Computed values

With PET-OMAD-S (machine-learned potential), we obtain for InGaSb2 (I-42d) a unit cell volume of 502.7 Å³ and a number of atoms in the cell of 16.
Calculations on hexagonal MgSc₆Te₂ (P6̄2m) with r²SCAN yield a unit cell volume (9 atoms) of 210.3 Å³.
With rev-vdW-DF2, we obtain for Bi2Sb2SeTe5 (P2/m) a unit cell volume of 328.3 Å³ and a number of formula units Z of 1.
With r²SCAN, we obtain for tetragonal SnHfS₄ (P4̄m2) a unit cell volume (Z = 4) of 560.0 Å³.